Q: What does HSE06 with spin–orbit coupling give for positive charge carriers (holes) in InMg₂SbO₆ (#146)?
A: The maximum power factor divided by relaxation time at 300 K is 29 ×10¹⁰ W/(m K² s), the maximum power factor divided by relaxation time at 600 K is 31 ×10¹⁰ W/(m K² s) and the maximum power factor divided by relaxation time at 900 K is 29 ×10¹⁰ W/(m K² s).

Q: What does HSE06 with spin–orbit coupling give for electron carriers in Ga₂MgTe₄ (#82)?
A: The maximum power factor divided by relaxation time at 300 K is 12 ×10¹⁰ W/(m K² s), the maximum power factor divided by relaxation time at 600 K is 37 ×10¹⁰ W/(m K² s) and the maximum power factor divided by relaxation time at 900 K is 62 ×10¹⁰ W/(m K² s).

Q: What does r2SCAN with spin–orbit coupling give for electrons in AuAlTe2 (Pccm)?
A: The maximum power factor divided by relaxation time at 300 K is 2.4 ×10¹⁰ W/(m K² s), the maximum power factor divided by relaxation time at 600 K is 6.7 ×10¹⁰ W/(m K² s) and the maximum power factor divided by relaxation time at 900 K is 15 ×10¹⁰ W/(m K² s).

Task: estimate the HSE06 with spin–orbit coupling result for electrons in La3SbN2 (Pmmn).
Answer: maximum power factor divided by relaxation time at 300 K 3.3 ×10¹⁰ W/(m K² s), maximum power factor divided by relaxation time at 600 K 8.5 ×10¹⁰ W/(m K² s) and maximum power factor divided by relaxation time at 900 K 16 ×10¹⁰ W/(m K² s)

Task: estimate the HSE06 with spin–orbit coupling result for holes in Be5Te3Se2 (I-4m2).
Answer: largest ratio of power factor to scattering time at 300 K with a thermopower of at least 100 μV/K in magnitude 2.9 ×10¹⁰ W/(m K² s) and largest ratio of power factor to scattering time at 600 K with a thermopower of at least 100 μV/K in magnitude 14 ×10¹⁰ W/(m K² s)

Task: estimate the r2SCAN with spin–orbit coupling result for positive charge carriers (holes) in quartz-type BAsO₄ (#152) (remark: The holes are so heavy that they may hop rather than move in bands, which the calculation assumes).
Answer: maximum power factor divided by relaxation time at 300 K 21 ×10¹⁰ W/(m K² s), maximum power factor divided by relaxation time at 600 K 20 ×10¹⁰ W/(m K² s) and maximum power factor divided by relaxation time at 900 K 19 ×10¹⁰ W/(m K² s)

Task: estimate the r2SCAN with spin–orbit coupling result for electron carriers in CdHgSeS (#160) (remark: The undoped crystal's own electrons and holes change the coefficient by 10 μV/K or more up to 10¹⁸ per cm³ at 600 K and up to 10¹⁹ at 900 K, and the second set's often at heavier doping and lower temperature too. Those values hang on the gap, and on giving electrons and holes the same relaxation time. r2SCAN usually makes a gap too narrow. HSE06 gives these bands a gap of 0.58 eV).
Answer: maximum power factor divided by relaxation time at 300 K 0.68 ×10¹⁰ W/(m K² s), maximum power factor divided by relaxation time at 600 K 2.1 ×10¹⁰ W/(m K² s) and maximum power factor divided by relaxation time at 900 K 4.3 ×10¹⁰ W/(m K² s)

Task: estimate the r2SCAN with spin–orbit coupling result for electron carriers in Tl₂C₂O₄ (#14).
Answer: maximum power factor divided by relaxation time at 300 K 12 ×10¹⁰ W/(m K² s), maximum power factor divided by relaxation time at 600 K 24 ×10¹⁰ W/(m K² s) and maximum power factor divided by relaxation time at 900 K 30 ×10¹⁰ W/(m K² s)

Task: estimate the HSE06 with spin–orbit coupling result for electron carriers in Zn₂SiTe₄ (#121).
Answer: largest ratio of power factor to scattering time at 300 K with a thermopower of at least 100 μV/K in magnitude 3.0 ×10¹⁰ W/(m K² s) and largest ratio of power factor to scattering time at 600 K with a thermopower of at least 100 μV/K in magnitude 15 ×10¹⁰ W/(m K² s)

Task: estimate the r2SCAN with spin–orbit coupling result for electron carriers in TeSe₂ (#166) (remark: The undoped crystal's own electrons and holes change the coefficient by 10 μV/K or more up to 10¹⁸ per cm³ at 300 K, up to 10¹⁹ at 600 K and up to 10²⁰ at 900 K, and the second set's often at heavier doping and lower temperature too. Those values hang on the gap, and on giving electrons and holes the same relaxation time. r2SCAN usually makes a gap too narrow. HSE06 gives these bands a gap of 0.32 eV).
Answer: largest ratio of power factor to scattering time at 300 K with a thermopower of at least 100 μV/K in magnitude 2.0 ×10¹⁰ W/(m K² s), largest ratio of power factor to scattering time at 600 K with a thermopower of at least 100 μV/K in magnitude 6.3 ×10¹⁰ W/(m K² s) and largest ratio of power factor to scattering time at 900 K with a thermopower of at least 100 μV/K in magnitude 23 ×10¹⁰ W/(m K² s)

Task: estimate the r2SCAN with spin–orbit coupling result for electron carriers in RbLi₂B₃H₁₂ (#180).
Answer: maximum power factor divided by relaxation time at 300 K 3.0 ×10¹⁰ W/(m K² s), maximum power factor divided by relaxation time at 600 K 6.8 ×10¹⁰ W/(m K² s) and maximum power factor divided by relaxation time at 900 K 9.5 ×10¹⁰ W/(m K² s)

Task: estimate the HSE06 with spin–orbit coupling result for positive charge carriers (holes) in SrS₃ (#113).
Answer: maximum power factor divided by relaxation time at 300 K 25 ×10¹⁰ W/(m K² s), maximum power factor divided by relaxation time at 600 K 55 ×10¹⁰ W/(m K² s) and maximum power factor divided by relaxation time at 900 K 68 ×10¹⁰ W/(m K² s)

Task: estimate the HSE06 with spin–orbit coupling result for positive charge carriers (holes) in Sn₂Sb₂Te₅ (#164).
Answer: maximum power factor divided by relaxation time at 300 K 25 ×10¹⁰ W/(m K² s)

Task: estimate the HSE06 with spin–orbit coupling result for electron carriers in wurtz-stannite GaCd₂AgS₄.
Answer: maximum power factor divided by relaxation time at 300 K 1.7 ×10¹⁰ W/(m K² s), maximum power factor divided by relaxation time at 600 K 4.8 ×10¹⁰ W/(m K² s) and maximum power factor divided by relaxation time at 900 K 8.5 ×10¹⁰ W/(m K² s)

Q: What does r2SCAN with spin–orbit coupling give for electron carriers in Sn₉TiO₂₀ (#12)?
A: The maximum power factor divided by relaxation time at 300 K is 2.1 ×10¹⁰ W/(m K² s), the maximum power factor divided by relaxation time at 600 K is 5.8 ×10¹⁰ W/(m K² s) and the maximum power factor divided by relaxation time at 900 K is 9.6 ×10¹⁰ W/(m K² s).

Task: estimate the HSE06 with spin–orbit coupling result for holes in C6H4Ag2N4 (P21/c).
Answer: maximum power factor divided by relaxation time at 300 K 6.1 ×10¹⁰ W/(m K² s)